DFT results

[r2SCAN+rVV10] LaAgGeTe₃ (P2₁/m, no. 11): C46 = -2.6 GPa
[a fit to the RPA's screening (on r2SCAN's bands)] 2H-tin disulfide (P3̄m1, no. 164): screening wavenumber = 1.27 Å⁻¹
[r2SCAN meta-GGA] Sr₄CaAg (C2/c, no. 15): principal component of the electric field gradient at the calcium site = 0.49 ×10²¹ V/m², ηQ(Ca) = 0.83, Ca quadrupolar coupling constant CQ (absolute value) = 0.481 MHz, highest Ca NQR frequency = 0.095 MHz, principal component of the electric field gradient at the silver site = 3.65 ×10²¹ V/m², ηQ(Ag) = 0.83
[r2SCAN meta-GGA] Ti₄ZnAl₃ (P4/mmm, no. 123): normalized volume derivative of the magnetic moment, (V/M)(dM/dV) = 1.10, modulus of hydrostatic compression = 118 GPa
[r2SCAN+rVV10] amorphous Ta44Si31Hf25 oxide (remark: a learned potential made the glass): mean Born effective charge (BEC) on hafnium atoms = 4.95 e, mean Born effective charge (BEC) on oxygen atoms = -2.20 e, mean Born effective charge (BEC) on silicon atoms = 3.78 e, mean Born effective charge (BEC) on tantalum atoms = 5.66 e
[r2SCAN+U] MnAuF6 (C2/c): Pugh's ductility index (B/G) = 2.72, speed of longitudinal sound waves = 3.11 km s⁻¹, shear wave velocity = 1.54 km s⁻¹, Debye sound velocity vD = 1.73 km s⁻¹, θ_Debye = 217 K, minimum lattice thermal conductivity = 0.61 W/mK
[r2SCAN+U] CoCrTeO6 (P-31c): formation energy per atom = -1.48 eV per atom
[DD-r2SCANH+SOC] Cd₃HgSe₄ (Pmn2₁, no. 31), Se-site S (SSe) (site 1 of 3), 1 of 16 replaced: theoretical width of the largest electronic gap close to EF = 1.260 eV, theoretical occupied-unoccupied gap = 1.260 eV
[r2SCAN and r2SCAN+rVV10] BaBi₂F₁₂ (P1, no. 1) (remark: signs depend on the cell's orientation): r32 = 0.80 pm/V, r31 = 0.73 pm/V, r62 = 0.62 pm/V, r52 = -0.29 pm/V, r43 = -0.07 pm/V, r41 = 0.02 pm/V
[GGA-PBEsol] Mn₂CoSn (F4̄3m, no. 216) (remark: doubtful): minimum optical phonon frequency ω_min at the Γ point (imaginary modes negative) = 189.8 1/cm
[r2SCAN meta-GGA] Co2O(PO4) (I41/amd), (103) surface, ending in O over O, Co and O: electron work function = 7.26 eV
[r2SCAN meta-GGA] sodium tetratitanate (C2/m, no. 12): electron effective mass m* = 2.80 m_0